Calculated properties

Hg6Se5Te (P3m1); Stillinger-Weber (force field); conventional cell volume: 348.1 Å³; number of atoms in the cell: 12; volume per atom: 29.01 Å³
ZrHfO4 (I-4m2, tetragonal); MACE-MPA-0 (machine-learned potential); unit cell volume (12 atoms): 175.6 Å³